Computed values

When InRuF$_6$ (space group C2/m, monoclinic) is calculated with r2SCAN+rVV10, the E$_{hull}$ is 75 meV per atom, the cohesive energy (E$_{coh}$) is 4.11 eV/atom and the ρ is 5.24 g/cm^3.
When La$_4$SnP (space group P4/mmm, tetragonal) is calculated with HSE06, the calculated energy gap is 0.00 eV.
We ran r2SCAN on TaFe3Ni12 (space group P4/mmm) and found that its Fe–Ni nearest-neighbor distance is 2.46 angstrom, its smallest nickel–nickel separation d$_{min}$ is 2.49 angstrom and its Ta–Ni nearest-neighbor distance is 2.51 angstrom.
When Br on Se's site in Mg6Se5S (space group C2/m) (site 4g at 0 0.33 0) is calculated with r2SCAN with HSE06 band edges (remark: further charges may be stable), the E(+/0) - E$_{VBM}$ is 2.76 eV and the E$_{CBM}$ - E(+/0) is 0.01 eV.
When SrAl$_3$ (space group Cmcm, orthorhombic) is calculated with r2SCAN, the formation enthalpy is -0.27 eV/atom.
We ran HSE06 with spin–orbit coupling on holes in Ga2SnO4 (space group Ama2) and found that its thermopower S with 1e+18 carriers/cm³ at 600 K is 783 μV/K, its thermopower S with 1e+19 carriers/cm³ at 600 K is 585 μV/K, its thermopower S with 1e+20 carriers/cm³ at 600 K is 386 μV/K and its thermopower S with 1e+21 carriers/cm³ at 600 K is 189 μV/K.
When C$_{12}$H$_{18}$Cl$_2$N$_2$PdS (space group P-1, triclinic) is calculated with r2SCAN+rVV10, the electron effective mass is 11.00 mₑ.
When zinc diarsenide (space group P2$_1$/c, monoclinic) is calculated with r2SCAN, the n-type DOS effective mass is 0.17 mₑ, the conduction-band effective DOS at 300 K is 1.8e+18 cm⁻³, the energy separation between the two lowest conduction bands is 0.42 eV, the valence-band hole effective mass is 0.31 mₑ, the effective hole mass for density of states calculations is 0.84 mₑ and the valence-band effective DOS at 300 K is 1.9e+19 cm⁻³. When it is measured, the hole mass is 2.45 m_e (monoclinic).
When TmPdP (space group Pnma, orthorhombic) is calculated with r2SCAN+rVV10, the bulk modulus K is 138 GPa.
We ran r2SCAN+rVV10 on C13H17BO3 (space group P-1) and found that its mean net atomic charge of C from Bader analysis is 0.08 e, its mean net atomic charge of H from Bader analysis is 0.04 e, its mean net atomic charge of B from Bader analysis is 2.28 e and its mean net atomic charge of O from Bader analysis is -1.29 e.
We ran r2SCAN+rVV10 on CdBeTe$_2$ (space group I-42d, tetragonal) and found that its incompressibility K is 50.8 GPa.
When Ta$_4$Mo (space group R-3m, rhombohedral) is calculated with HSE06 (remark: doubtful: it includes the strain energy of another functional's geometry), the formation enthalpy is -0.09 eV/atom.